First-principles data

Fe1 Hf9 Re4 (P6₃/mmc) was studied in r2SCAN, where its total spin moment equals 0.00 μB per formula unit.
Within r2SCAN, La1 Ni4 P3 (P4/mmm) is found to have a net magnetic moment of 0.00 μB/formula unit.